Computed values

According to r2SCAN+rVV10, WBSe3 [P3m1, no. 156] has a rigidity modulus of 37 GPa and a tensile modulus of 89 GPa.
According to r2SCAN, V5Cr3 [P4/mmm, no. 123] has a rigidity modulus of 54 GPa.
According to r2SCAN, Na2CaV4O12 [P4/nbm, no. 125] has a rigidity modulus of 30.0 GPa, a tensile modulus of 74.9 GPa, a ν of 0.25, a ρ_calc of 3.02 g/cm³, an incompressibility K of 48.9 GPa and a Ranganathan–Ostoja-Starzewski anisotropy index of 0.08.
According to r2SCAN, Ta2AlB [P63/mmc, no. 194] has a rigidity modulus of 127 GPa, a tensile modulus of 309 GPa, a ν of 0.22, a ρ_calc of 11 g/cm³, an incompressibility K of 181 GPa and a Ranganathan–Ostoja-Starzewski anisotropy index of 0.18.
At the r2SCAN level, In7GeIrO8 [F-43m, no. 216] shows a rigidity modulus of 52.4 GPa, a tensile modulus of 139 GPa, a ν of 0.33, a ρ_calc of 7.57 g/cm³, an incompressibility K of 134 GPa and a Ranganathan–Ostoja-Starzewski anisotropy index of 0.64.
According to r2SCAN+rVV10, Y4Sb2PS [P2/m, no. 10] has a rigidity modulus of 51.3 GPa, a tensile modulus of 126 GPa, a ν of 0.23, a ρ_calc of 5.39 g/cm³, an incompressibility K of 78.6 GPa and a Ranganathan–Ostoja-Starzewski anisotropy index of 0.75.
According to r2SCAN+rVV10, YCrS3 [Pnma, no. 62] has a rigidity modulus of 50 GPa and a tensile modulus of 127 GPa.
According to r2SCAN, BaGa4O7 [P63/m, no. 176] has a rigidity modulus of 70.5 GPa, a tensile modulus of 183 GPa, a ν of 0.30, a ρ_calc of 5.73 g/cm³, an incompressibility K of 150 GPa and a Ranganathan–Ostoja-Starzewski anisotropy index of 0.15.
According to r2SCAN+rVV10, Ba2NBr [R-3m] has a rigidity modulus of 20.0 GPa, a tensile modulus of 52.1 GPa, a ν of 0.31, a ρ_calc of 5.32 g/cm³, an incompressibility K of 44.4 GPa and a Ranganathan–Ostoja-Starzewski anisotropy index of 1.1.
According to r2SCAN, Pt2SnSb [Pmma] has a rigidity modulus of 42.2 GPa, a tensile modulus of 115 GPa, a ν of 0.36, a ρ_calc of 12.7 g/cm³, an incompressibility K of 140 GPa and a Ranganathan–Ostoja-Starzewski anisotropy index of 0.63.
According to r2SCAN, Ta2Mn3Si [P63/mmc, no. 194] has a rigidity modulus of 133 GPa, a tensile modulus of 327 GPa, a ν of 0.23, a ρ_calc of 11.4 g/cm³, an incompressibility K of 202 GPa and a Ranganathan–Ostoja-Starzewski anisotropy index of 0.06.
According to r2SCAN, CaMgZnIn [F-43m] has a rigidity modulus of 24.7 GPa, a tensile modulus of 62.5 GPa, a ν of 0.27, a ρ_calc of 4.48 g/cm³, an incompressibility K of 44.5 GPa and a Ranganathan–Ostoja-Starzewski anisotropy index of 1.5.
According to r2SCAN, Th2AlH4 [I4/mcm, no. 140] has a rigidity modulus of 68.8 GPa, a tensile modulus of 168 GPa, a ν of 0.22, a ρ_calc of 8.66 g/cm³, an incompressibility K of 101 GPa and a Ranganathan–Ostoja-Starzewski anisotropy index of 0.05.
At the r2SCAN level, SrNi6Si4 [P-6m2] shows a rigidity modulus of 70.8 GPa, a tensile modulus of 186 GPa, a ν of 0.31, a ρ_calc of 6.46 g/cm³, an incompressibility K of 163 GPa and a Ranganathan–Ostoja-Starzewski anisotropy index of 0.04.
At the r2SCAN level, VMoNiIr [Pmmm, no. 47] shows a rigidity modulus of 130 GPa, a tensile modulus of 338 GPa, a ν of 0.30, a ρ_calc of 12.5 g/cm³, an incompressibility K of 277 GPa and a Ranganathan–Ostoja-Starzewski anisotropy index of 1.2.
At the r2SCAN level, V4AuC2As [P-6m2] shows a rigidity modulus of 90.8 GPa, a tensile modulus of 238 GPa, a ν of 0.31, a ρ_calc of 8.56 g/cm³ and an incompressibility K of 206 GPa.